Calculated properties

Formula; Symmetry; System; Method; Result
Mg5CaS6; C2/m; -; r2SCAN; "root-mean-square displacement of sulfur atoms along a at 298 K 0.083 Å; rms vibrational amplitude of S in the b direction at 298 K 0.083 Å; u_rms,∥c(S, 298 K) 0.083 Å"
NbLi3O4; I4/mmm; at 4.5 GPa; r2SCAN; "unit-cell parameter a 4.079 Å; lattice parameter c 8.239 Å; crystallographic density Dx 4.305 g cm⁻³; average distance from each atom to its closest neighbor 1.991 Å; minimum first-shell distance around Nb 1.907 Å; maximum distance from Nb to its first-shell neighbors 2.040 Å"
ordered RhGa0.5Al0.5; P4/mmm; -; r2SCAN; E_f -0.94 eV per atom
CaOHCl; P63mc; -; HSE06+D3; calculated VBM–CBM gap 7.05 eV
Ta2MoB2; P4/mbm; -; Ziman's formula (on r2SCAN's electron-phonon coupling, with PBEsol's spin-orbit correction); temperature coefficient of the phonon-limited resistivity at 300 K (r2SCAN, with any spin-orbit correction) 0.418 % per K
IrNpSrO6; P-31c; -; r2SCAN+U; "mean Bader basin volume V_Bader of Sr 17.8 Å3; mean Bader basin volume V_Bader of Np 14.4 Å3; mean Bader basin volume V_Bader of Ir 12.2 Å3; mean Bader basin volume V_Bader of O 15.1 Å3"
ordered Hf0.5Zr0.5Pt3; P63/mmc; -; r2SCAN; electronic density of states at the Fermi level N(EF) 0.10 per eV per atom
Sn3InAu4La2; P-4m2; -; r2SCAN; "orbital-resolved DOS at EF for La 5d (eV⁻¹ per La atom) 0.57; orbital-resolved DOS at EF for La 4f (eV⁻¹ per La atom) 0.12; orbital-resolved DOS at EF for Au 5d (eV⁻¹ per Au atom) 0.080; orbital-resolved DOS at EF for In 5s (eV⁻¹ per In atom) 0.079; orbital-resolved DOS at EF for In 5p (eV⁻¹ per In atom) 0.28; orbital-resolved DOS at EF for Sn 5s (eV⁻¹ per Sn atom) 0.038"
Heusler GaHfNi2; -; -; LAK; net magnetization 0.00 μB/atom
GaYS3; Ama2; F(S) center, site 4b at 0.25 0.39 0.71; r2SCAN+rVV10 with HSE06 band edges; "ZPL energy for hole capture by the 0 charge state 1.88 eV; E_rel (h⁺ capture at q = 0) 0.92 eV; avg. phonon energy (h⁺ capture at q = 0) 29 meV; lower bound on the Huang–Rhys factor S for hole capture in charge state 0 32.1; classical hole capture barrier from the configuration coordinate diagram (initial charge 0) 0.25 eV; emission peak energy for radiative hole capture in charge state 0 0.96 eV"
BaSb2S4; Cc; -; r2SCAN+rVV10; "mean Bader basin volume V_Bader of Ba 26.8 Å3; mean Bader basin volume V_Bader of Sb 23.1 Å3; mean Bader basin volume V_Bader of S 30.0 Å3"
BaBe2N2; I4/mcm; -; r2SCAN; "convex hull distance ΔE_hull 0.0 meV atom⁻¹; energy of cohesion 4.99 eV per atom; crystallographic density Dx 4.53 g cm⁻³"